First-principles data

formula; symmetry; case; theory; ΔE_CO* (BEEF-vdW) [eV]
C15 ZrMo2; Fd-3m; (311) surface; BEEF-vdW, on RPBE's structures; -2.69